First-principles data

K2AgUCl8 [P2/m, No. 10] by r2SCAN+U → unit cell volume (Z = 1) 407.9 Å³, volume per atom 33.99 Å³
TiNb2C2 [Immm, No. 71] by HSEsol+SOC → unit cell volume (10 atoms) 124.9 Å³, volume per atom 12.49 Å³
Ag2PdF5 [C2/c] by r²SCAN → unit-cell volume 457.9 Å³, number of atoms in the cell 32
KY2F7 [Cmmm] by DFT-LDA → unit cell volume (Z = 2) 318.2 Å³
In7AlP2As6 [Pm, No. 6] by PET-OMat-S (machine-learned potential) → unit cell volume (16 atoms) 447.7 Å³, volume per atom 27.98 Å³
CuSbTeSe [Pnma, No. 62] by HSE06+D3 → cell volume 397.4 Å³, number of formula units Z 4, volume per atom 24.84 Å³
Sb3Al2AsN2P2 [Cm] by PET-OMAD-S (machine-learned potential) → cell volume 416.7 Å³, number of formula units Z 2
CuAgZnSnS4 [I-4, No. 82] by BEEF-vdW → volume of the unit cell 359.1 Å³, number of atoms in the cell 16
SrZrSeS2 [Pnma] by r2SCANh → unit-cell volume 495.6 Å³, number of atoms in the cell 20
LiScSn2O6 [R3, No. 146] by rigid-ion Morse (force field) → unit cell volume (hexagonal axes) 345.6 Å³, number of atoms in the cell 30
Mg3Pd4Hg2 [P-3m1, No. 164] by HSE → cell volume V (Z = 1) 153.3 Å³
AcCoC2 [Amm2, No. 38] by r²SCAN → conventional cell volume 117.2 Å³, number of formula units Z 2